{"compound": "LaAuSi2", "space_group": "Cmcm", "method": "r2SCAN", "remark": "metallic, and in good metals electrons carry most of the heat", "bulk over shear modulus": 1.91, "longitudinal sound speed [km/s]": 4.65, "transverse sound speed [km/s]": 2.59, "mean sound speed [km/s]": 2.88, "Debye temperature [K]": 314, "minimum lattice thermal conductivity [W/(m K)]": 0.73}
{"compound": "Ca2GaVO6", "space_group": "P2_1/c", "method": "r2SCAN", "mean phonon frequency (Ca) [cm-1]": 207, "mean phonon frequency (Ga) [cm-1]": 227, "mean phonon frequency (V) [cm-1]": 312, "mean phonon frequency (O) [cm-1]": 419}
{"compound": "Fe3PtNi4", "space_group": "Cmmm", "method": "PBEsol+DMFT", "largest lasting moment of a d shell in the paramagnet [μB]": 2.547, "largest instantaneous moment of a d shell [μB]": 2.774}
{"compound": "SnBS3", "space_group": "P2_1/c", "method": "r2SCAN and r2SCAN+rVV10", "highest polar longitudinal frequency [cm-1]": 724}
{"compound": "junction between YInO3 and PbTiO3, coherently strained to (001)-oriented PbTiO3", "method": "a dielectric-dependent hybrid with spin–orbit coupling", "remark": "this method failed a lab check: barrier for electrons", "electron barrier from the first layer into the second [eV]": -1.491}
{"compound": "La5Ag4", "space_group": "C2/m", "method": "r2SCAN", "elastic constant (C44) [GPa]": 20.9, "elastic constant (C55) [GPa]": 13.3, "elastic constant (C66) [GPa]": 14.0, "elastic constant (C15) [GPa]": -1.3, "elastic constant (C25) [GPa]": -2.0, "elastic constant (C35) [GPa]": -5.0}
{"compound": "ZnCrTiS4", "space_group": "Imma", "method": "r2SCAN", "log moment slope with log volume": 0.58, "hydrostatic bulk modulus [GPa]": 90.2}
{"compound": "Cs2Cu(SeO4)2", "space_group": "P-1", "method": "r2SCAN+U", "field gradient Vzz (Cs) [×10²¹ V/m²]": 7.05, "field gradient's asymmetry (Cs)": 0.87, "quadrupole coupling size (Cs) [MHz]": 0.585, "highest NQR line (Cs) [MHz]": 0.115, "field gradient Vzz (Cu) [×10²¹ V/m²]": -9.36, "field gradient's asymmetry (Cu)": 0.07}
{"compound": "MgZnSnF6", "space_group": "P312", "system": "holes", "method": "HSE06 with spin–orbit coupling", "Seebeck coefficient at 300 K (doping 1e+18 per cm³) [μV/K]": 575, "Seebeck coefficient at 300 K (doping 1e+19 per cm³) [μV/K]": 378, "Seebeck coefficient at 300 K (doping 1e+20 per cm³) [μV/K]": 191, "Seebeck coefficient at 300 K (doping 1e+21 per cm³) [μV/K]": 63}
{"compound": "CdZnS2", "space_group": "I-42d", "system": "electrons", "method": "r2SCAN with spin–orbit coupling", "Seebeck coefficient at 600 K (doping 1e+18 per cm³) [μV/K]": -364, "Seebeck coefficient at 600 K (doping 1e+19 per cm³) [μV/K]": -179, "Seebeck coefficient at 600 K (doping 1e+20 per cm³) [μV/K]": -57}
{"compound": "Ti5C4O", "space_group": "Immm", "method": "r2SCAN", "electrons per atom (filled shells, Ti 3d)": 2.7, "band centre from the Fermi level (filled shells, Ti 3d) [eV]": -3.74, "electrons per atom (filled shells, C 2p)": 3.4, "band centre from the Fermi level (filled shells, C 2p) [eV]": -3.66, "electrons per atom (filled shells, O 2p)": 5.0, "band centre from the Fermi level (filled shells, O 2p) [eV]": -6.79}
{"compound": "LaIrGa", "space_group": "Pnma", "method": "r2SCAN", "electrons per atom (filled shells, La 5d)": 2.2, "band centre from the Fermi level (filled shells, La 5d) [eV]": -2.73, "electrons per atom (filled shells, La 4f)": 0.2, "band centre from the Fermi level (filled shells, La 4f) [eV]": -1.86, "electrons per atom (filled shells, Ir 5d)": 8.0, "band centre from the Fermi level (filled shells, Ir 5d) [eV]": -2.44}